r2SCAN+rVV10 gives C5H9N2O8Yb (C222_1) a modulus of the Yb atomic spin moment with SO coupling of 0.87 μB and a net μ_spin (SOC) of 0.92 μB per formula unit. HSE06 predicts that Cs2MoSCl5 (I4mm) has a max abs(m) in Mo atomic spheres of 0.77 μB and a max abs(m) in S atomic spheres of 0.16 μB. r2SCAN with HSE06 band edges predicts that Dy incorporated on the Sc sublattice (Dy_Sc) in ZnSc2O4 spinel has a ZPL position for electron capture by a center of charge +1 of 4.64 eV, a relaxation energy for electron capture in charge state +1 of 0.79 eV, an average vibrational quantum for electron capture by a centre of charge +1 of 56 meV, a lower-bound Huang-Rhys factor for capture of an electron by the defect with charge +1 of 14.2, a classical CC-diagram barrier to nonradiative electron trapping by a defect of charge +1 of 4.69 eV and a vertical emission energy for radiative electron capture by the +1 state of 3.85 eV. r2SCAN with HSE06 band edges gives the YCu5/O-terminated diamond(001) interface (remark: this method failed its lab check) a Schottky barrier height for electrons of 4.81 eV and a Schottky barrier height for holes of 0.49 eV. r2SCAN+U shifted to the HSE06 gap predicts that Ca2LaMoO6 (P-1) has a calculated blueshift of the absorption onset from the bandgap of 0.10 eV, an optical absorption edge at 10 μm⁻¹ (direct transitions only) of 3.84 eV, a direct contribution to the absorption coefficient at 589 nm of 1.0 per μm and a limiting efficiency of a 0.5-micrometre-thick solar cell based on the direct absorption spectrum of 14.7 %. r²SCAN predicts that Zr3Rh5 (Cmmm) has an Im ε_inter at ħω = 3 eV of 22 and an Im ε_inter at ħω = 5 eV of 15. r2SCAN+rVV10 with HSE06 band edges predicts that Pbcn Rh2O3(100) on C2221 Y3TaO7(010) has a band offset VBM(Rh2O3) − VBM(Y3TaO7) of 0.31 eV and a band offset CBM(Rh2O3) − CBM(Y3TaO7) of -2.19 eV. r2SCAN+rVV10 gives Rb3AuS2 (R-3c) an average volume per atom of 34.7 Å³ per atom. r2SCAN+SOC predicts that Ca2Au3Ga4Al (C222) has an average DOS within approximately ±0.4 eV of the Fermi level of 0.389 states/eV per atom. r²SCAN gives Zr3FeAl3Sn2 (P-62m) an elastic modulus c11 of 167 GPa, an elastic modulus c12 of 77.2 GPa, an elastic modulus c13 of 71.2 GPa, an elastic modulus c33 of 201 GPa and an elastic modulus c44 of 86.5 GPa. r²SCAN gives Mn2CoAl (F-43m) a calculated density of 6.54 g/cc, an energy above the convex hull of competing phases of 29 meV atom⁻¹, a cohesive energy per atom of 3.98 eV atom⁻¹ and a DOS at EF of 0.23 per eV per atom. r2SCAN+U gives GdCr3(BO3)4 (R32) (at 600 kelvin) a lattice thermal conductivity along the a axis of 4.0 W m-1 K-1, a κph ∥ b of 4.0 W m-1 K-1 and a κph ∥ c of 4.2 W m-1 K-1. BLYP gives MoWCo4Ni2 (Cmmm) (+2.4% isotropic strain within the (010) plane) an average DOS within approximately ±0.2 eV of the Fermi level of 1.177 states/eV per atom. r2SCAN+rVV10 gives LaCuSe2 (P2_1/c) an electron effective mass at 4° from the normal to the bc plane of 0.25 m_0, an electron effective mass along b of 0.30 m_0 and an electron effective mass in a direction tilted 4 degrees from the c axis of 0.50 m_0. r²SCAN predicts that ScRu2Sn (P4/mmm) has a worst-axis ρ0λ of 13.7 ×10⁻¹⁶ Ω m². r2SCAN with spin–orbit coupling gives n-type conduction in 1T-SnSe2 (remark: The undoped crystal's own electrons and holes change the coefficient by 10 μV/K or more up to 10¹⁹ per cm³ at 900 K, and the second set's often at heavier doping and lower temperature too. Those values hang on the gap, and on giving electrons and holes the same relaxation time. r2SCAN usually makes a gap too narrow. HSE06 gives these bands a gap of 1.21 eV) a largest ratio of power factor to scattering time at 300 K of 17 ×10¹⁰ W/(m K² s), a largest ratio of power factor to scattering time at 600 K of 42 ×10¹⁰ W/(m K² s) and a largest ratio of power factor to scattering time at 900 K of 68 ×10¹⁰ W/(m K² s). r2SCAN+rVV10 with HSE06 band edges predicts that F on S's site in AgCd2InS4 (I-42m) (in the growth that favours it most) has a charge-state +1 formation energy (EF at the VB maximum) of 0.28 eV and a charge-state -1 formation energy (EF at the VB maximum) of 3.42 eV. r2SCAN+U predicts that CsNpO2(CO3) (P6_3/mmc) has an average volume per atom of 17.3 Å³ per atom. r2SCAN+rVV10 gives Rb3LaAc2S6 (C2/m) a Rb 4p orbital occupancy per atom of 6.0, a band center ε_4p − E_VBM of occupied Rb states of -9.66 eV, a La 5d orbital occupancy per atom of 1.7, a La 4f orbital occupancy per atom of 0.2, a band center ε_4f − E_VBM of occupied La states of -0.43 eV and an Ac 6d orbital occupancy per atom of 1.8. r²SCAN gives Cu2CdSiTe2S2 (C2) a copper electric field gradient (Vzz) of -1.97 ×10²¹ V/m², a ηQ(Cu) of 0.54, an absolute value of eQV_zz/h at the copper nucleus of 10.5 MHz, a highest nuclear quadrupole resonance frequency of copper of 5.49 MHz, a cadmium electric field gradient (Vzz) of 5.22 ×10²¹ V/m² and a ηQ(Cd) of 0.15. evGW0@r2SCAN gives Ca4Mg2SbAsBi2 (Cm) a calculated minimum direct energy gap of 1.485 eV. r²SCAN gives HfRhAs (Pnma) an Im ε_inter at ħω = 0.5 eV of 28, an Im ε_inter at ħω = 0.75 eV of 21, an Im ε_inter at ħω = 1 eV of 18, an Im ε_inter at ħω = 1.25 eV of 26, an Im ε_inter at ħω = 1.5 eV of 33 and an Im ε_inter at ħω = 2 eV of 25. r2SCAN+D4 gives a neutral N vacancy (V_N) (site 6 of 7) in Al8N7P (Cm) (periodic cell with 32 atoms) a net spin magnetic moment per cell of 1 μB and a maximum spin magnetic moment on a single atom of 0.063 μB. r2SCAN+rVV10 predicts that non-crystalline HfO2–SiO2–Ta2O5 (40.5 mol% HfO2, 40.5 mol% SiO2, 19 mol% Ta2O5) (remark: a learned potential made the glass) has a mass density (ρ) of 6.151 g/cc, an elastic modulus (E) of 86.974 GPa, a ⟨CN_cation⟩ of 5.142, an average bond length of 1.915 Å and an energy of formation of -3.200 eV atom⁻¹. r²SCAN predicts that La3Zn2Al7 (R-3m) has a bulk modulus K of 76 GPa. r2SCAN+rVV10 with HSE06 band edges gives Mo vacancy in WMoSe2S2 (P-6m2) (in the growth that favours it most) (remark: further charges may be stable) a charge-state -1 formation energy (EF at the VB maximum) of 4.29 eV and a charge-state -3 formation energy (EF at the VB maximum) of 7.44 eV. SCAN predicts that CdMgSeTe (Pmn2_1) (lattice fixed to that of HgMgSeTe) has an average electron effective mass of 0.15 m_0. r2SCAN with spin–orbit coupling gives NaCl-type TmP (remark: The undoped crystal's own electrons and holes change the coefficient by 10 μV/K or more up to 10²¹ per cm³ at 300 K, up to 10²¹ at 600 K and up to 10²¹ at 900 K, and the second set's often at heavier doping and lower temperature too. Those values, of which some even have their sign reversed, hang on the overlap, and on giving electrons and holes the same relaxation time. r2SCAN can close a real gap. In the DFT code and without spin-orbit coupling, HSE06 gives these bands no gap) a ratio of electrical conductivity to relaxation time at 300 K without doping of 83 ×10¹⁸ per Ω m s, a ratio of electrical conductivity to relaxation time at 600 K without doping of 85 ×10¹⁸ per Ω m s and a ratio of electrical conductivity to relaxation time at 900 K without doping of 88 ×10¹⁸ per Ω m s. r2SCAN+rVV10 gives C10H12CoN6O6 (C2/c) a N 2p orbital occupancy per atom of 3.5, a band center ε_2p − E_VBM of occupied N states of -5.45 eV, a H 1s orbital occupancy per atom of 0.5 and a band center ε_1s − E_VBM of occupied H states of -7.68 eV. r²SCAN gives LiSr2Pt4Ge3 (P-4m2) a N(EF) of 0.47 per eV per atom. r²SCAN gives a neutral Ba vacancy (V_Ba) in Ba3Al2Ge2 (Immm) (Wyckoff 4j, x = 0.5, y = 0, z = 0.18, barium-rich growth) a formation energy before geometry optimization of 2.42 eV. PBEsol gives Eu2H3Cl (P-3m1) (+2.4% isotropic strain within the (0001) plane) an out-of-plane strain ε⊥ for the (0001) orientation of -1.530 %.